First-principles data

Compound  Space group  Case  Functional  Result
Co6SiSb  P4/mmm  -1.5% uniaxial strain along [001]  PBEsol+DMFT  γ_el 59.256 mJ/(mol K²)
Zr3ON  R-3  -  r²SCAN  entropy of lattice vibrations at 50 K 4.5 J/(mol K); entropy of lattice vibrations at 100 K 25.0 J/(mol K); entropy of lattice vibrations at 200 K 72.0 J/(mol K); entropy of lattice vibrations at 298 K 110.5 J/(mol K); entropy of lattice vibrations at 600 K 189.5 J/(mol K); entropy of lattice vibrations at 1000 K 251.5 J/(mol K)
Ni3FeSe8  C2/m  -  r2SCAN+rVV10  convex hull distance ΔE_hull 33 meV per atom; E_coh per atom 3.75 eV per atom; total density of states (TDOS) at E_F 0.43 per eV per atom; unenhanced Sommerfeld coefficient γ 12.1 mJ/(mol K²); volumetric mass density 6.50 g/cc
Ta2RhAu intermetallic  P4mm  -  r²SCAN  convex hull distance ΔE_hull 26 meV per atom; E_coh per atom 6.51 eV per atom; total density of states (TDOS) at E_F 0.52 per eV per atom; unenhanced Sommerfeld coefficient γ 4.96 mJ/(mol K²); volumetric mass density 16.43 g/cc; ΔE_f with SOC -0.342 eV per atom
Sr2PdCuN (strontium palladium copper nitride)  P4/mmm  -  r²SCAN  convex hull distance ΔE_hull 73 meV per atom; E_coh per atom 3.77 eV per atom; total density of states (TDOS) at E_F 0.18 per eV per atom; unenhanced Sommerfeld coefficient γ 2.15 mJ/(mol K²); volumetric mass density 5.75 g/cc
BaMgIn11 intermetallic  C2/m  -  r²SCAN  convex hull distance ΔE_hull 53 meV per atom; E_coh per atom 2.49 eV per atom; total density of states (TDOS) at E_F 0.41 per eV per atom; unenhanced Sommerfeld coefficient γ 12.5 mJ/(mol K²); volumetric mass density 6.59 g/cc
IrPdZn6 intermetallic  Pmm2  -  r²SCAN  convex hull distance ΔE_hull 14 meV per atom; E_coh per atom 2.82 eV per atom; total density of states (TDOS) at E_F 0.29 per eV per atom; unenhanced Sommerfeld coefficient γ 5.52 mJ/(mol K²); volumetric mass density 10.42 g/cc; ΔE_f with SOC -0.306 eV per atom
SrCa5Mg4 intermetallic  P4/mmm  -  r²SCAN  convex hull distance ΔE_hull 25 meV per atom; E_coh per atom 1.96 eV per atom; total density of states (TDOS) at E_F 0.90 per eV per atom; unenhanced Sommerfeld coefficient γ 21.1 mJ/(mol K²); volumetric mass density 1.83 g/cc
CoSn2 in which copper replaces 3 of 8 cobalt atoms  -  -  r²SCAN  relative formation volume -13.80 %; formation enthalpy 0.0430 eV/atom; E(compound) − E(competing phases) 0.0610 eV/atom
Fe3B2 (iron boride)  P4/mbm  -  PBEsol+DMFT  γ_el 82.55 mJ/(mol K²)
YbNb2O6 (ytterbium niobium oxide)  C2/m  -  r²SCAN  convex hull distance ΔE_hull 37 meV per atom; E_coh per atom 6.66 eV per atom; total density of states (TDOS) at E_F 0.46 per eV per atom; unenhanced Sommerfeld coefficient γ 9.81 mJ/(mol K²); volumetric mass density 6.16 g/cc; ΔE_f with SOC -3.112 eV per atom
Ca2Ag3Zn  Cm  -  r²SCAN  convex hull distance ΔE_hull 0.0 meV per atom; E_coh per atom 2.67 eV per atom; total density of states (TDOS) at E_F 0.44 per eV per atom; unenhanced Sommerfeld coefficient γ 6.24 mJ/(mol K²); volumetric mass density 5.79 g/cc